DFT results

| crystal | symmetry | method | result |
|---|---|---|---|
| CrCoP2 | No. 11 | r2SCAN | mean atoms-in-molecules (AIM) charge on Cr 1.03 e; mean atoms-in-molecules (AIM) charge on Co 0.22 e; mean atoms-in-molecules (AIM) charge on P -0.62 e |
| Sc6GeS5 | No. 12 | r2SCAN | mean atoms-in-molecules (AIM) charge on Sc 1.64 e; mean atoms-in-molecules (AIM) charge on Ge -1.94 e; mean atoms-in-molecules (AIM) charge on S -1.58 e |
| CsCl-type YbIn | - | r2SCAN | mean atoms-in-molecules (AIM) charge on Yb 1.23 e; mean atoms-in-molecules (AIM) charge on In -1.23 e |
| Y5AlS4 | No. 87 | r2SCAN | mean atoms-in-molecules (AIM) charge on Y 1.68 e; mean atoms-in-molecules (AIM) charge on Al -1.86 e; mean atoms-in-molecules (AIM) charge on S -1.63 e |
| CaMnGe2 | No. 11 | r2SCAN | mean atoms-in-molecules (AIM) charge on Ca 1.38 e; mean atoms-in-molecules (AIM) charge on Mn 0.49 e; mean atoms-in-molecules (AIM) charge on Ge -0.94 e |
| C10H15NO2S | P21 | r²SCAN+rVV10 | mean atoms-in-molecules (AIM) charge on C 0.01 e; mean atoms-in-molecules (AIM) charge on H 0.11 e; mean atoms-in-molecules (AIM) charge on O -1.29 e; mean atoms-in-molecules (AIM) charge on N -1.61 e; mean atoms-in-molecules (AIM) charge on S 2.35 e |
| EuMgZn | No. 189 | r2SCAN | mean atoms-in-molecules (AIM) charge on Eu 1.07 e; mean atoms-in-molecules (AIM) charge on Mg 1.03 e; mean atoms-in-molecules (AIM) charge on Zn -2.10 e |
| Zr2TaFe8Al | No. 160 | r2SCAN | mean atoms-in-molecules (AIM) charge on Zr 1.43 e; mean atoms-in-molecules (AIM) charge on Ta 0.70 e; mean atoms-in-molecules (AIM) charge on Fe -0.53 e; mean atoms-in-molecules (AIM) charge on Al 0.65 e |
| Rb2GaSb2 | No. 62 | r²SCAN+rVV10 | mean atoms-in-molecules (AIM) charge on Rb 0.76 e; mean atoms-in-molecules (AIM) charge on Ga 0.09 e; mean atoms-in-molecules (AIM) charge on Sb -0.80 e |
| BaSc2O(BO3)2 | No. 155 | r2SCAN | mean atoms-in-molecules (AIM) charge on Ba 1.68 e; mean atoms-in-molecules (AIM) charge on Sc 2.08 e; mean atoms-in-molecules (AIM) charge on B 2.42 e; mean atoms-in-molecules (AIM) charge on O -1.52 e |
| Pd2CuSi4 | R-3m | r2SCAN | mean atoms-in-molecules (AIM) charge on Pd -0.77 e; mean atoms-in-molecules (AIM) charge on Cu -0.25 e; mean atoms-in-molecules (AIM) charge on Si 0.45 e |
| Y2SiSe | No. 141 | r2SCAN | mean atoms-in-molecules (AIM) charge on Y 1.75 e; mean atoms-in-molecules (AIM) charge on Si -2.02 e; mean atoms-in-molecules (AIM) charge on Se -1.49 e |
| HfMoSn | No. 107 | r2SCAN | mean atoms-in-molecules (AIM) charge on Hf 1.20 e; mean atoms-in-molecules (AIM) charge on Mo -0.67 e; mean atoms-in-molecules (AIM) charge on Sn -0.53 e |
| Rb4NaAt5 | R-3m | r²SCAN+rVV10 | mean atoms-in-molecules (AIM) charge on Rb 0.80 e; mean atoms-in-molecules (AIM) charge on Na 0.87 e; mean atoms-in-molecules (AIM) charge on At -0.82 e |
| Rb2TlInO4 | No. 10 | r2SCAN | mean atoms-in-molecules (AIM) charge on Rb 0.83 e; mean atoms-in-molecules (AIM) charge on Tl 1.50 e; mean atoms-in-molecules (AIM) charge on In 1.87 e; mean atoms-in-molecules (AIM) charge on O -1.25 e |
| MgNiAl4 | No. 51 | r2SCAN | mean atoms-in-molecules (AIM) charge on Mg 1.53 e; mean atoms-in-molecules (AIM) charge on Ni -4.32 e; mean atoms-in-molecules (AIM) charge on Al 0.70 e |
| TbCrTeO6 | P-31c | r²SCAN+U | mean atoms-in-molecules (AIM) charge on Tb 2.33 e; mean atoms-in-molecules (AIM) charge on Cr 1.89 e; mean atoms-in-molecules (AIM) charge on Te 3.44 e; mean atoms-in-molecules (AIM) charge on O -1.28 e |
| Rb5KTe3 | No. 15 | r²SCAN+rVV10 | mean atoms-in-molecules (AIM) charge on Rb 0.76 e; mean atoms-in-molecules (AIM) charge on K 0.79 e; mean atoms-in-molecules (AIM) charge on Te -1.52 e |
| La4InGe3 | No. 25 | r2SCAN | mean atoms-in-molecules (AIM) charge on La 1.26 e; mean atoms-in-molecules (AIM) charge on In -1.03 e; mean atoms-in-molecules (AIM) charge on Ge -1.34 e |
| AgZn3 | No. 63 | r2SCAN | mean atoms-in-molecules (AIM) charge on Ag -0.32 e; mean atoms-in-molecules (AIM) charge on Zn 0.11 e |
| Sc5Co4Ir | No. 123 | r2SCAN | mean atoms-in-molecules (AIM) charge on Sc 1.47 e; mean atoms-in-molecules (AIM) charge on Co -1.39 e; mean atoms-in-molecules (AIM) charge on Ir -1.80 e |
| BaGeS3 | No. 14 | r²SCAN+rVV10 | mean atoms-in-molecules (AIM) charge on Ba 1.55 e; mean atoms-in-molecules (AIM) charge on Ge 1.39 e; mean atoms-in-molecules (AIM) charge on S -0.98 e |
| YPSe4 | No. 14 | r²SCAN+rVV10 | mean atoms-in-molecules (AIM) charge on Y 1.96 e; mean atoms-in-molecules (AIM) charge on P 0.51 e; mean atoms-in-molecules (AIM) charge on Se -0.62 e |
| YScPt2Ga4 | No. 38 | r2SCAN | mean atoms-in-molecules (AIM) charge on Y 1.72 e; mean atoms-in-molecules (AIM) charge on Sc 1.61 e; mean atoms-in-molecules (AIM) charge on Pt -1.70 e; mean atoms-in-molecules (AIM) charge on Ga 0.02 e |